| crystal | symmetry | case | functional | remark | result |
|---|---|---|---|---|---|
| Hf2Sc13 | No. 2 | - | r²SCAN | - | Sc–Hf nearest-neighbor distance 2.87 Å; dNN(Sc–Sc) 2.91 Å |
| MoLaF6 | No. 12 | - | r2SCAN+U | - | Mo local moment 1.71 Bohr magnetons |
| ZnMg2O3 | No. 164 | N on the O site (N_O), crystallographic site 2d, x/a = 1/3, y/b = 2/3, z/c = 0.83 | r2SCAN with HSE06 band edges | - | (-/0) charge transition level above the VBM 1.98 eV; (-/0) charge transition level below the CBM 2.99 eV |
| V3IrO9 | No. 15 | H interstitial (H_i) | r2SCAN with HSE06 band edges | - | E_ZPL (electron capture, initial charge +1) 0.84 eV; relaxation energy E_rel (electron capture, initial charge +1) 0.20 eV; configuration-coordinate crossing-point barrier for electron capture by the +1 charge state 0.50 eV; luminescence peak if a centre of charge +1 captures an electron radiatively 0.64 eV |
| Ni2FeOsO6 | R3 | (10-17) surface | r2SCAN+U | may be polar | surface energy σ 1.4 J/m² |
| PtTeSe4 | C2/m | interstitial H | DD-RSH-CAM | further charges may be stable | (-/+) charge transition level above the VBM 0.10 eV; (-/+) charge transition level below the CBM 0.22 eV |
| MnK3Cl6 | No. 14 | - | r2SCAN+U+rVV10 | - | VBM offset between the two spin channels 0.58 eV; fully spin-polarised energy range at the bottom of the conduction band 2.67 eV |
| AuCu6Pd5 | No. 71 | - | r²SCAN | - | imaginary part of the interband dielectric function at 3 eV 9.6; imaginary part of the interband dielectric function at 5 eV 5.8 |
| Mg2BaP2O8 | No. 147 | - | PBEsol | - | bulk modulus 74 GPa |
| RhLa6Ge2S14 | No. 1 | - | r²SCAN | - | Rh local moment 0.65 Bohr magnetons |
| K2NaYF6 | Fm-3m | - | r²SCAN | - | ρ 3.04 g/cc; energy relative to the most stable decomposition products 50 meV/atom; E_coh per atom 4.77 eV per atom |
| Mg2Nb2O7 | C2/m | - | HSE06 | - | computed lowest direct bandgap 5.263 eV |
| VMnNaF6 | No. 149 | - | MACE-MPA-0 (machine-learned potential) | - | frequency of the lowest Γ-point optical mode (negative values denote imaginary frequencies) 101.0 cm^-1 |
| Ba2Ru3O10 | C2/m | - | r²SCAN | - | bulk modulus 115 GPa |
| C14H15ClN2OPd | No. 2 | - | r2SCAN+rVV10 | - | average Bader charge of N -0.97 e; average Bader charge of H 0.10 e; average Bader charge of Pd 0.63 e; average Bader charge of C 0.09 e; average Bader charge of O -0.76 e; average Bader charge of Cl -0.68 e |
| V2CaBa2O8 | No. 166 | - | HSE06 | - | computed minimum direct band gap 5.55 eV; computed band gap with SOC 5.38 eV |